Calculated properties

At the DFT (r2SCAN) level, Sc3SiS2 (Immm, orthorhombic) shows a NN Sc–Si separation of 2.64 angstrom and a NN Sc–S separation of 2.65 angstrom.
According to DFT (r2SCAN), A15 CoV3(110) surface (terminated by half a plane of V over V and Co) has an isotropic part of the surface stress tensor (positive for tension) of 2.2 N/m.
According to optB88-vdW, a neutral Ir interstitial (Ir_i) in Al5Ir (I4/mcm, tetragonal) (48-atom supercell) has a mean density of states in a window of roughly ±0.4 eV centred on E_F of 0.286 states/eV per atom.
At the r2SCAN+rVV10 with HSE06 band edges level, Fm-3m LaSb(100) on I41/amd YPO4(110) (remark: this method failed a lab check: a barrier's change between two metals on one substrate) shows an n-type barrier height of 2.48 eV and a p-type barrier height of 5.39 eV.
At the DFT (r2SCAN) level, SnFe6V5 (Immm, orthorhombic) shows an average QTAIM charge of V of 0.83 e, an average QTAIM charge of Fe of -0.64 e and an average QTAIM charge of Sn of -0.36 e.
At the DFT (r2SCAN) level, Zn4RhNi5 (P4/mmm, tetragonal) shows a D(E_F) of 0.44 per eV per atom.
At the r2SCAN+rVV10 level, InBe2RbCl6 (C2/c, monoclinic) shows an occupied Cl 3p band center relative to the valence band maximum of -2.62 eV.
According to DFT (r2SCAN), a random alloy of YGe0.5Si0.5 (Cmcm) has an average volume per atom of 22.2 Å³/atom.
According to r2SCAN+U, LiV3O13P3 (P21/m, monoclinic) has a V_zz(Li) of -0.062 ×10²¹ V/m², an EFG asymmetry parameter η at the Li site of 0.09, a magnitude of the Li quadrupole coupling constant of 0.060 MHz and a highest-frequency Li NQR line of 0.030 MHz.
According to DFT (r2SCAN), Co2Mn2SrGe3 (P4mm, tetragonal) (remark: the magnetic order is undecided) has a magnetic moment of 0.00 μB per atom.
At the r2SCAN with HSE06 band edges level, Cd on Rb's site in Rb3PdH5 (P4/mbm) (site 4h at 0.18 0.68 0.5, in equilibrium with the phases into which the crystal would decompose) shows an E_form at the VBM (q = +1) of -0.26 eV, an E_form at the VBM (q = 0) of 2.53 eV and an E_form at the VBM (q = -1) of 4.70 eV.
At the DFT (r2SCAN) level, Rh3Fe2 (P-3m1, trigonal) shows an ω_p of 4.78 eV, an rms electron group velocity at E_F of 3.85 ×10⁵ m/s, a ρ·λ of 9.04 ×10⁻¹⁶ Ω m², a lowest plasma frequency ω_p of 1.52 eV, a largest principal plasma frequency of 5.75 eV and a figure of merit ρλ along the optimal transport axis of 6.32 ×10⁻¹⁶ Ω m².
At the DFT (r2SCAN) level, zinc orthoarsenite (Pbam, orthorhombic) shows a max. polar LO freq. of 782 cm⁻¹.
At the DFT (r2SCAN) level, TlSiF5 (Imm2, orthorhombic) shows an average volume of thallium atoms by Bader partitioning of 32.0 Å^3, an average volume of silicon atoms by Bader partitioning of 2.5 Å^3 and an average volume of fluorine atoms by Bader partitioning of 16.4 Å^3.
According to DFT-PBEsol, RbNaZnSe2 (I-4m2) has a low-frequency dielectric constant of 15.9.
At the DFT (r2SCAN) level, Ti2CuSi4 (Cmcm) shows an elastic constant C11 of 273 GPa, an elastic constant C12 of 73.6 GPa, an elastic constant C13 of 107 GPa, an elastic constant C22 of 212 GPa, an elastic constant C23 of 71.8 GPa and an elastic constant C33 of 285 GPa.
According to hybrid DFT (HSE06), HfCaLi2F8 (I-4, tetragonal) has a calculated E_g^dir of 9.56 eV.
At the r2SCAN+rVV10 level, TlRb5Cl6 (C2/m, monoclinic) shows an electron effective mass m_n* (density of states) of 1.1 m₀, a N_c at 300 K of 3.1e+19 per cm³, an energy of the next conduction band above the lowest one of 0.42 eV, a valence-band hole effective mass of 7.9 m₀, a hole DOS mass m_dh of 9.6 m₀ and a VB effective density of states at 300 K of 7.5e+20 per cm³.
According to r2SCAN+rVV10, PuAgBaS3 (Cmcm, orthorhombic) has a calculated E_g^dir of 0.76 eV and a calculated band-gap energy (incl. SOC) of 0.51 eV.
At the hybrid DFT (HSE06) level, La diffusing interstitially in diindium trioxide (bixbyite, 3+ charge state) (remark: this method missed its lab check) shows an energy barrier for migration in three dimensions of 2.11 eV.
According to DFT (r2SCAN), Ga3Zn2Mg3 (Cmcm, orthorhombic) has a spectral width of the hyperbolic regime of 0.00 eV and an average interband dielectric loss factor ε″ over the 800–2500 nm band of 56.
According to hybrid DFT (HSE06), ordered Mg0.5Cd0.5Te (P-4m2, tetragonal) has a calculated E_g^dir of 1.97 eV and a calculated band-gap energy (incl. SOC) of 1.67 eV.
At the DFT (r2SCAN) level, NiMoAs2 (P63/mmc, hexagonal) shows an absorptive part of the interband relative permittivity at 0.5 eV of 40, an absorptive part of the interband relative permittivity at 0.75 eV of 34, an absorptive part of the interband relative permittivity at 1 eV of 23, an absorptive part of the interband relative permittivity at 1.25 eV of 21, an absorptive part of the interband relative permittivity at 1.5 eV of 19 and an absorptive part of the interband relative permittivity at 2 eV of 22.
According to hybrid DFT (HSE06), GaAgTeSe(010) surface (Cc, monoclinic) (terminated by AgTe over GaSe, from the bulk band edges) has a surface ionisation energy of 5.62 eV.